First-principles data

Task: estimate the r²SCAN result for Re6Co6Si (R-3m).
Answer: volume per atom 12.1 Å^3/atom

Task: estimate the r2SCAN+rVV10 result for V7Mn3O10 (P2/m).
Answer: magnetic moment 0.00 Bohr magnetons per atom

Q: What does r²SCAN give for ScAl3O6 (C222)?
A: The computed band gap is 4.12 eV.

Task: estimate the GGA-PBE result for PdOsTi2 (Pm-3m).
Answer: magnetic moment 0.00 Bohr magnetons per atom

Q: What does GGA-PBEsol give for RbCs3F4 (Pm-3m) (remark: doubtful)?
A: The directional harmonic mean hole mass ⟨1/m_h*⟩⁻¹ is 1.728 m₀.

Q: What does r²SCAN give for VCdAgO4 (P-421m)?
A: The ΔE_f is -1.67 eV per atom.

Task: estimate the GGA-PBEsol result for antifluorite Li2Se (Fm-3m).
Answer: lowest zone-center optical phonon frequency (negative if imaginary) 288.1 cm-1, average κ_L at 300 K 11.10 W m-1 K-1 and lattice thermal conductivity (κ_xx + κ_yy + κ_zz)/3 at 300 K with one isotope per element 12.14 W m-1 K-1

Task: estimate the GGA-PBE result for tetragonal ZrO2 (+3% uniaxial strain along [110], other dimensions held).
Answer: computed smallest direct gap 3.933 eV
Measurements on ZrO2 (tetragonal, P42/nmc) find a smallest direct gap of 5.87 eV (film, nanostructure, 5 nm layers in Al2O3 nanolaminate, Al2O3 absorption subtracted, optical transmission and reflection).

Task: estimate the r2SCAN+U+rVV10 result for monoclinic MnNaO2.
Answer: magnetic moment 0.00 Bohr magnetons per atom

Task: estimate the GGA-PBEsol result for Ti2CGe MAX phase (+1.5% uniaxial strain along [0001]).
Answer: average transverse strain -0.393 %

Task: estimate the r²SCAN result for SnGd2S5 (Pbam).
Answer: density 5.80 g/cm³, energy above the lowest-energy combination of other phases 1 meV atom⁻¹ and atomization energy per atom 4.92 eV per atom
As measured, it has a density of 5.907 g/cm³ (orthorhombic, from X-ray cell).

Q: What does HSE give for Zn3WO6 (R3)?
A: The ΔE_f is -1.73 eV per atom.

Q: What does r²SCAN give for LaPbBaI7 (C2/m)?
A: The ΔE_f is -1.49 eV per atom.

Q: What does r²SCAN give for MnCeO3 perovskite (Pnma)?
A: The largest atomic magnetic moment is 3.48 Bohr magnetons, the magnetization is 0.96 T, the modulus of the electron spin polarization P(E_F) is 100 % and the energy of the lowest non-ferromagnetic order relative to the ferromagnetic state is 4.1 meV per magnetic atom.

Task: estimate the MACE-MPA-0 (machine-learned potential) result for BiIn3O6 (R3).
Answer: compression modulus 132 GPa

Q: What does r²SCAN give for Pt2CdBi (P-6m2)?
A: The volume per atom is 21.4 Å^3/atom.